First-principles data

Q: What does GGA-PBEsol give for hexagonal Na₃P (-2% biaxial strain parallel to (0001))?
A: The lowest optical phonon at the zone centre (negative if imaginary) is 83.67 cm⁻¹.

Q: What does GGA-PBEsol give for Al₆C₃SeS₂(10-10) surface in P31m (5.2 Å thick film)?
A: The theoretical band gap is 0.8 eV.